- Cu$_{3}$YPbBa$_{2}$O$_{7}$ [Cm, no. 8]: r2SCAN meta-GGA distance between the nearest copper and oxygen atoms 1.79 angstrom, distance between the nearest lead and oxygen atoms 2.17 angstrom, distance between the nearest yttrium and oxygen atoms 2.39 angstrom, distance between the nearest barium and oxygen atoms 2.67 angstrom
- NiMgB$_{4}$ [Cmmm, no. 65]: r2SCAN meta-GGA average imaginary part of the interband relative permittivity (800–2500 nm) 13
- PdGe(011)/CrGeTe$_{3}$(0001): r2SCAN+rVV10 (remark: this method failed a lab check: work of separation) ideal work of separation 0.50 J/m2
- Mo$_{2}$TiSe$_{6}$ [P3m1, no. 156], -1% equibiaxial strain in (0001): HSE06+D3(BJ) average volume per atom 19.0 Å^3/atom
- Na$_{8}$CsB$_{21}$O$_{36}$ [I$\bar{4}$, no. 82], silicon on the boron site (SiB), at (0.12, 0.77, 0.17), Wyckoff 8g, synthesis conditions most conducive to this defect: r2SCAN with HSE06 band edges E$_{form}$ at the VBM (q = +1) -3.47 eV, E$_{form}$ at the VBM (q = 0) 2.27 eV, E$_{form}$ at the VBM (q = -1) 7.60 eV
- rhombohedral CsGeCl$_{3}$: r2SCAN+rVV10 bulk modulus divided by modulus of rigidity 1.65, speed of sound (longitudinal) 2.85 km s⁻¹, shear wave velocity 1.65 km s⁻¹, mean sound speed 1.83 km s⁻¹, θ$_{D}$ 174 K, minimum lattice thermal conductivity κ$_{min}$ 0.35 W/(m K)
- Co5Si [P4/mmm]: r2SCAN meta-GGA g(E$_{F}$) 0.60 per eV per atom
- InSbSe [Pm, no. 6]: G0W0 with spin-orbit coupling calculated energy band gap 1.57 eV
- Nb4InC2Se [P-6m2]: r2SCAN meta-GGA width of the photon-energy range with hyperbolic dispersion 0.00 eV, average imaginary part of the interband relative permittivity (800–2500 nm) 40
- AlAg$_{2}$TeSe$_{4}$ [P1, no. 1]: r2SCAN+rVV10 EFG tensor eigenvalue V$_{zz}$ for Al 0.55 ×10²¹ V/m², η$_{Q}$(Al) 0.99, magnitude of e²qQ/h at the Al site 1.96 MHz, maximum aluminum nuclear quadrupole resonance (NQR) frequency 0.519 MHz, EFG tensor eigenvalue V$_{zz}$ for Te -68.5 ×10²¹ V/m², η$_{Q}$(Te) 0.19
- HfZrNb2Si2 [I4mm]: r2SCAN meta-GGA N(E$_{F}$) with SOC 0.46 per eV per atom, cohesive energy with SOC 6.37 eV/atom
- Ag2InGaO4 [P-31m]: MACE-MPA-0 (machine-learned potential) average volume per atom 13.9 Å^3/atom
- AgInS2 [R-3m]: r2SCAN meta-GGA m$_{e}$* in the ab plane 0.33 mₑ, electron mass parallel to the c-axis 0.45 mₑ
- MoSi2-type Au2Al [I4/mmm], +3% biaxial strain in the (110) plane: DFT (PBEsol) minimum optical phonon frequency ω$_{min}$ at the Γ point (imaginary modes negative) 59.75 cm-1
- FeSrP [P4/nmm, no. 129]: r2SCAN+rVV10 mean Sr Bader volume 28.6 Å^3, mean Fe Bader volume 11.8 Å^3, mean P Bader volume 26.5 Å^3
- In$_{0.867}$Y$_{0.133}$N [P6$_{3}$mc, no. 186], substitutionally disordered alloy: r2SCAN meta-GGA avg. NN spacing (In–N) 2.17 angstrom, avg. NN spacing (Y–N) 2.24 angstrom
- In$_{2}$SrS$_{4}$ [Fddd, no. 70], indium-on-strontium antisite defect (InSr), Wyckoff position 16f (0.12, 0.37, 0.12), at the chemical potential limit most favorable to the defect: r2SCAN+rVV10 with HSE06 band edges defect formation energy E^f for a mid-gap Fermi level 1.34 eV
- AlFeMnS$_{4}$ [P4$_{1}$22, no. 91]: r2SCAN meta-GGA band center ε_3p − E$_{VBM}$ of occupied S states -3.36 eV
- Li2ZrGeS4 [P2/m]: r2SCAN meta-GGA energy offset between the first and second valence bands 1.44 eV
- alpha-MoNiO$_{4}$: HSE06, on the structure from r2SCAN+U ε$_{∞}$ 4.36
- VNbS$_{4}$ [Cmm2, no. 35]: r2SCAN+rVV10 effective mass of electrons along the crystallographic a axis 2.1 mₑ, electron mass parallel to the c-axis 2.8 mₑ, electron mass parallel to the b-axis 6.4 mₑ
- Zn$_{3}$AuLa$_{3}$ [Imm2, no. 44]: r2SCAN meta-GGA 450 nm reflectance 55 %, 550 nm reflectance 65 %, 633 nm reflectance 66 %, 650 nm reflectance 67 %
- (101) C54 TiSi$_{2}$ surface [Fddd, no. 70]: r2SCAN meta-GGA surface energy σ 2.01 J/m2
- C$_{6}$H$_{12}$ClCuNO$_{5}$ [Cc, no. 9]: r2SCAN+rVV10 C11 43.7 GPa, C12 14.9 GPa, C13 22.0 GPa, C22 36.8 GPa, C23 16.6 GPa, C33 45.7 GPa